First-principles data

Within r²SCAN with HSE06 band edges, V on Li's site in hexagonal Li3P (P63/mmc) (site 4f at 1/3 2/3 0.58) is found to have a ZPL position for electron capture by a center of charge +2 of 0.92 eV, a Franck–Condon relaxation energy on electron trapping by the +2 charge state of 0.41 eV, a ⟨ħω⟩ (e⁻ capture, initial q = +2) of 37 meV, a lower limit on the Huang–Rhys factor for electron capture by a center of charge +2 of 11.1, a configuration-coordinate crossing-point barrier for electron capture by the +2 charge state of 0.16 eV and an emission maximum assuming radiative electron capture by a center of charge +2 of 0.51 eV.

Carbon at the oxygen position ($\mathrm{C_{O}}$) in wollastonite (calcium metasilicate) (P-1) (atomic position 2i: 0.27, 0.32, 0.28) was studied in r²SCAN with HSE06 band edges, where its 0–0 transition energy for hole capture starting from charge state -1 equals 3.80 eV, its reorganisation energy λ for hole capture by a centre of charge -1 equals 1.26 eV, its average phonon energy ⟨ħω⟩ for hole trapping at a defect of charge -1 equals 69 meV, its Huang–Rhys factor S (lower bound, hole capture, q = -1) equals 18.1, its classical hole capture barrier from the configuration coordinate diagram (initial charge -1) equals 1.29 eV and its emission peak energy for radiative hole capture in charge state -1 equals 2.55 eV.

Nickel at the bismuth position ($\mathrm{Ni_{Bi}}$) in BaBi$_{2}$O$_{4}$ (C2/m) (atomic position 4i: 0.43, 0, 0.74) was studied in r²SCAN+rVV10 with HSE06 band edges, where its 0–0 transition energy for hole capture starting from charge state -1 equals 2.02 eV, its reorganisation energy λ for hole capture by a centre of charge -1 equals 0.97 eV, its average phonon energy ⟨ħω⟩ for hole trapping at a defect of charge -1 equals 45 meV, its Huang–Rhys factor S (lower bound, hole capture, q = -1) equals 21.6, its classical hole capture barrier from the configuration coordinate diagram (initial charge -1) equals 0.29 eV and its emission peak energy for radiative hole capture in charge state -1 equals 1.05 eV.

A vacant barium site ($\mathrm{Va_{Ba}}$) in Ba$_{3}$ZnPtO$_{6}$ (R-3c) was studied in r²SCAN with HSE06 band edges (remark: further charges may be stable), where its ZPL position for electron capture by a center of charge -1 equals 3.44 eV, its Franck–Condon relaxation energy on electron trapping by the -1 charge state equals 0.68 eV, its ⟨ħω⟩ (e⁻ capture, initial q = -1) equals 62 meV, its lower limit on the Huang–Rhys factor for electron capture by a center of charge -1 equals 10.8, its configuration-coordinate crossing-point barrier for electron capture by the -1 charge state equals 2.82 eV and its emission maximum assuming radiative electron capture by a center of charge -1 equals 2.76 eV.

Within r²SCAN with HSE06 band edges, an indium-on-niobium antisite defect ($\mathrm{In_{Nb}}$) in indium niobate (InNbO$_{4}$) (C2/m) (remark: further charges may be stable) is found to have a ZPL position for electron capture by a center of charge -1 of 2.99 eV, a Franck–Condon relaxation energy on electron trapping by the -1 charge state of 1.20 eV, a ⟨ħω⟩ (e⁻ capture, initial q = -1) of 48 meV, a lower limit on the Huang–Rhys factor for electron capture by a center of charge -1 of 24.8, a configuration-coordinate crossing-point barrier for electron capture by the -1 charge state of 0.67 eV and an emission maximum assuming radiative electron capture by a center of charge -1 of 1.79 eV.

A silicon-on-copper antisite defect ($\mathrm{Si_{Cu}}$) in wurtz-stannite Cu$_{2}$HgSiSe$_{4}$ was studied in r²SCAN with HSE06 band edges (remark: further charges may be stable), where its 0–0 transition energy for hole capture starting from charge state +2 equals 0.63 eV, its reorganisation energy λ for hole capture by a centre of charge +2 equals 0.47 eV, its average phonon energy ⟨ħω⟩ for hole trapping at a defect of charge +2 equals 20 meV, its Huang–Rhys factor S (lower bound, hole capture, q = +2) equals 23.7 and its classical hole capture barrier from the configuration coordinate diagram (initial charge +2) equals 0.01 eV.

Zn vacancy in ZnAl2S4 (Fd-3m) was studied in r²SCAN with HSE06 band edges, where its ZPL position for electron capture by a center of charge +2 equals 1.95 eV, its Franck–Condon relaxation energy on electron trapping by the +2 charge state equals 1.12 eV, its emission maximum assuming radiative electron capture by a center of charge +2 equals 0.83 eV and its free-to-bound emission linewidth at room temperature (electron capture in charge state +2) equals 0.60 eV.

Nitrogen at the oxygen position ($\mathrm{N_{O}}$) in La$_{4}$Al$_{2}$O$_{9}$ (P2$_{1}$/c) (crystallographic site 4e, x/a = 0.06, y/b = 0.74, z/c = 0.88) was studied in r²SCAN with HSE06 band edges, where its ZPL position for electron capture by a center of charge 0 equals 3.47 eV, its Franck–Condon relaxation energy on electron trapping by the 0 charge state equals 1.12 eV, its ⟨ħω⟩ (e⁻ capture, initial q = 0) equals 61 meV, its lower limit on the Huang–Rhys factor for electron capture by a center of charge 0 equals 18.5, its configuration-coordinate crossing-point barrier for electron capture by the 0 charge state equals 1.23 eV and its emission maximum assuming radiative electron capture by a center of charge 0 equals 2.35 eV.

Within r²SCAN+rVV10 with HSE06 band edges, a vacant arsenic site ($\mathrm{Va_{As}}$) in ordered AlSb$_{0.5}$As$_{0.5}$ (P-4m2) (remark: further charges may be stable) is found to have a 0–0 transition energy for hole capture starting from charge state 0 of 0.70 eV, a reorganisation energy λ for hole capture by a centre of charge 0 of 0.58 eV, an average phonon energy ⟨ħω⟩ for hole trapping at a defect of charge 0 of 14 meV, a Huang–Rhys factor S (lower bound, hole capture, q = 0) of 41.4 and a classical hole capture barrier from the configuration coordinate diagram (initial charge 0) of 0.01 eV.

Within r²SCAN with HSE06 band edges, a vacant tungsten site ($\mathrm{Va_{W}}$) in Aurivillius-phase Bi$_{2}$W$_{2}$O$_{9}$ (Pbcn) is found to have a 0–0 transition energy for hole capture starting from charge state -6 of 1.80 eV, a reorganisation energy λ for hole capture by a centre of charge -6 of 0.86 eV, a classical hole capture barrier from the configuration coordinate diagram (initial charge -6) of 0.26 eV and an emission peak energy for radiative hole capture in charge state -6 of 0.94 eV.

A germanium-on-cadmium antisite defect ($\mathrm{Ge_{Cd}}$) in wurtz-stannite Ag$_{2}$CdGeS$_{4}$ was studied in r²SCAN with HSE06 band edges (remark: further charges may be stable), where its ZPL position for electron capture by a center of charge +2 equals 1.17 eV, its Franck–Condon relaxation energy on electron trapping by the +2 charge state equals 0.55 eV, its ⟨ħω⟩ (e⁻ capture, initial q = +2) equals 29 meV, its lower limit on the Huang–Rhys factor for electron capture by a center of charge +2 equals 19.2, its configuration-coordinate crossing-point barrier for electron capture by the +2 charge state equals 0.17 eV and its emission maximum assuming radiative electron capture by a center of charge +2 equals 0.62 eV.

Within r²SCAN+rVV10 with HSE06 band edges, a vacant bismuth site ($\mathrm{Va_{Bi}}$) in Rb$_{3}$Ac$_{2}$BiS$_{6}$ (C2/m) is found to have a ZPL position for electron capture by a center of charge +1 of 2.32 eV, a Franck–Condon relaxation energy on electron trapping by the +1 charge state of 1.34 eV, a ⟨ħω⟩ (e⁻ capture, initial q = +1) of 23 meV, a lower limit on the Huang–Rhys factor for electron capture by a center of charge +1 of 57.1, a configuration-coordinate crossing-point barrier for electron capture by the +1 charge state of 0.18 eV and an emission maximum assuming radiative electron capture by a center of charge +1 of 0.98 eV.